Computed values

Q: What does r2SCAN meta-GGA give for MnWP2 (P63/mmc) (remark: other calculations of this phase find no net moment)?
A: The net magnetic moment per f.u. is 2.48 Bohr magnetons.

Q: What does r2SCAN meta-GGA give for MgInCrS4 (Imma)?
A: The net magnetic moment is 0.00 μB/formula unit.

Q: What does DFT (PBEsol) give for HfGe (Pnma)?
A: The total spin moment is 0.00 μB/formula unit.

Task: estimate the r2SCAN+rVV10 result for KTi6Nb3Pb3Sn2 (I4mm) (remark: the magnetic order is undecided).
Answer: magnetic moment 1.35 μB/formula unit